First-principles data

crystal; space group; functional; remark; result
BaCdPF; No. 129; r2SCAN; -; volume 22.5 Å³ per atom
MnCdNi2; No. 139; PBEsol; -; "density of states within about 0.4 eV of the Fermi level 0.444 states/eV per atom; largest spin moment on one atom 3.506 μB; magnetocrystalline anisotropy (positive for an easy axis) -0.010 meV/atom; magnetocrystalline anisotropy per volume (positive for an easy axis) -0.120 MJ/m³; orbital moment of the most magnetic element 0.013 μB; shear modulus (Hill average) 61.72 GPa"
Hf2NiSi; No. 11; r2SCAN; -; "mean Bader charge (Hf) 1.52 e; mean Bader charge (Ni) -1.61 e; mean Bader charge (Si) -1.42 e"
amorphous C32Si29N26H13 at 2.337 g/cm³; -; r²SCAN+rVV10; a learned potential made the glass; pressure -3.7 GPa
ZnBeF4; No. 141; r2SCAN; -; volume 9.9 Å³ per atom
Nb8InC4; C2/m; r2SCAN; -; magnetic moment 0.00 μB per atom
AlTi2O5; No. 63; r²SCAN+U, with HSE06's ε∞; -; highest vibration at Γ, with the longitudinal shift 891 cm⁻¹
AuInS2; P63/mmc; r2SCAN; -; "energy above hull 0.0 meV/atom; cohesive energy 3.47 eV/atom; density 6.55 g/cm³; formation energy with spin-orbit coupling -0.521 eV/atom"